Simulation summary

- monoclinic Hf2Nb2CoNiGe4 (space group Cm, #8): vdW-DF3-opt2 theoretical band gap 0.00 eV
- triclinic AgSiF6 (space group P-1, #2): r²SCAN average spin moment per Ag atom including induced moments 1 μB